DFT results

GGA-PBE predicts that cubic Ba$_3$SiO (No. 221) has a unit cell volume (5 atoms) of 157.4 Å³.
rVV10 gives monoclinic InBr$_3$ (No. 12) a unit-cell volume (16 atoms) of 505.7 Å³.
r2SCAN meta-GGA gives rhombohedral MgAl$_2$Cl$_6$ (No. 148) a unit-cell volume (hexagonal axes, 27 atoms) of 723.1 Å³.
PBE+D3(BJ) predicts that BiSb5Se6 (P3m1) has a unit-cell volume (Z = 1) of 326.7 Å³ and a volume per atom of 27.22 Å³.
HISS predicts that tetragonal Pb$_4$SeTe$_3$ (No. 123) has a cell volume V (8 atoms) of 264.7 Å³.
r2SCAN+D3(BJ) gives ZrNbS3Te (Cm) a unit-cell volume of 275.2 Å³, a number of atoms in the cell of 12 and a volume per atom of 22.94 Å³.
r2SCAN+rVV10 gives La2BrCl5 (Pm) a cell volume V (8 atoms) of 216.4 Å³.
GGA-PBEsol predicts that AgSbSe3 (Cmcm) has a unit cell volume (20 atoms) of 475.7 Å³.
PET-OMAD-S (machine-learned potential) predicts that Ga5Al3Sb7As (Pm) has a volume of the unit cell of 447.6 Å³ and a number of atoms in the cell of 16.
r2SCAN meta-GGA gives orthorhombic HfRhZn (No. 62) a volume of the conventional unit cell (Z = 4) of 196.4 Å³.
GGA-PBEsol predicts that hexagonal Hf$_2$Fe$_3$Sn (No. 194) has a cell volume V (12 atoms) of 182.1 Å³.
GGA-PBEsol predicts that rhombohedral GaInO$_3$ (No. 148) has a conventional cell volume (hexagonal axes, 30 atoms) of 333.7 Å³.
DFT-LDA gives orthorhombic AuO$_2$ (No. 69) (remark: doubtful: it relaxed to a cell whose proportions differ from the given one's by over 8%) a unit-cell volume (12 atoms) of 165.3 Å³.
r2SCAN meta-GGA gives Pt4Ag (C2/m) a unit-cell volume (10 atoms) of 156.5 Å³.
rev-vdW-DF2 predicts that monoclinic InSbSe (No. 6) has a unit cell volume (Z = 2) of 200.6 Å³ and a volume per atom of 33.43 Å³.
r2SCAN meta-GGA gives tetragonal Sc$_4$Zr$_5$ (No. 139) a cell volume V (18 atoms) of 428.8 Å³.
AM05 predicts that PdTi (P4/mmm) has a unit cell volume (2 atoms) of 29.85 Å³.
GGA-PBEsol gives tetragonal La$_4$Pd$_5$In (No. 123) a volume of the unit cell of 223.1 Å³ and a number of formula units Z of 1.
r2SCAN+rVV10 gives orthorhombic Ca$_3$Pd$_4$Bi$_8$ (No. 55) a cell volume V (30 atoms) of 771.3 Å³.
r2SCAN meta-GGA predicts that monoclinic YHSSe (No. 11) has a unit-cell volume of 165.6 Å³ and a number of atoms in the cell of 8.
PET-MAD-S 1.6 (machine-learned potential) gives monoclinic Ti$_3$MoN$_2$ (No. 12) a volume of the unit cell of 294.8 Å³ and a number of atoms in the cell of 24.
GFN1-xTB (tight binding) predicts that cubic TiSe$_2$ (No. 227) has a unit cell volume of 1002 Å³ and a number of formula units Z of 16.
SevenNet-0 (machine-learned potential) predicts that Sr2Ni2SnSi3 (Cm) has a cell volume V (32 atoms) of 642.3 Å³.
GGA-PBEsol predicts that monoclinic Sc$_2$TiC$_2$ (No. 15) has a unit-cell volume (20 atoms) of 280.6 Å³.